ordered RbSr0.5Ca0.5As [P-4m2, No. 115] by r2SCAN+rVV10 -> nearest-neighbour Ca–As distance 3.03 Å, nearest-neighbour Sr–As distance 3.03 Å, nearest-neighbour Rb–As distance 3.43 Å
FeRb3S3 [P21/c, No. 14], at 300 K by r2SCAN+rVV10 -> phonon frequency below which 50% of the heat is carried for a grain size of 100 nm 29 cm-1, phonon frequency below which 90% of the heat is carried for a grain size of 100 nm 96 cm-1
RbK2MgBr5 [Immm] by r2SCAN+rVV10 -> Rb 4p orbital occupancy per atom 6.0, band center ε_4p − E_VBM of occupied Rb states -9.48 eV, K 3p orbital occupancy per atom 6.0, band center ε_3p − E_VBM of occupied K states -12.05 eV, Br 4p orbital occupancy per atom 5.8, band center ε_4p − E_VBM of occupied Br states -1.20 eV
VTa12 [R-3m, No. 166] by DFT (r2SCAN) -> reflectivity at 450 nm 57 %, reflectivity at 550 nm 60 %, reflectivity at 633 nm 61 %, reflectivity at 650 nm 61 %
NbS2IBr [P-1, No. 2] by DD-PBE0 -> theoretical Eg (direct) 2.526 eV
(001)-oriented Cu7V10Mg surface [C2/m, No. 12] by the study of adsorption in HSE06+D4 (starting from r2SCAN's structures) -> O* adsorption energy ΔE_ads (hybrid DFT, HSE06+D4) 0.31 eV
rhombohedral B4C [R-3m, No. 166], at 300 K by DFT (r2SCAN) -> lattice thermal conductivity 170 W/m·K, kL (no isotope scattering) 200 W/m·K, lattice thermal conductivity including grain-boundary scattering (100 nm grains) 48 W/m·K, phonon thermal diffusivity 74 mm²/s, volumetric specific heat at constant volume 2.33 MJ/(m³ K), specific-heat-weighted anharmonic phonon linewidth in percent of frequency 0.13; vs experiment: thermal conductivity 27.63 W/(m K)
Al2CuCsBr8 [P-3, No. 147] by r2SCAN+rVV10 -> formation energy relative to the convex hull 24 meV per atom, cohesive energy Ec 3.29 eV per atom, mass density 4.12 g/cm³
GeSe [R-3m, No. 166] by r2SCAN+rVV10 -> absorption cross section per unit volume of a small sphere in water from 400 to 700 nm 6.7 μm²/μm³, absorption cross section per unit volume of a small sphere in water from 700 to 1350 nm 1.7 μm²/μm³
VScSi [Pnma, No. 62] by DFT (r2SCAN) -> electric field gradient (EFG) Vzz at scandium nuclei -0.91 ×10²¹ V/m², quadrupole asymmetry parameter for scandium 0.13, Sc quadrupolar coupling constant CQ (absolute value) 4.82 MHz, highest Sc NQR frequency 1.03 MHz, electric field gradient (EFG) Vzz at vanadium nuclei 2.36 ×10²¹ V/m², quadrupole asymmetry parameter for vanadium 0.16
C7H8Cl2O4 [C2, No. 5], at 8 GPa by HSE06+D3 -> longest Cl bond length in the first coordination shell 1.726 Å, relative volume variation -24.61 %
(110)-oriented BiCaO2I surface [Cmcm, No. 63], 10.5 Å film by hybrid DFT (HSE06) -> theoretical band-gap energy 4.1 eV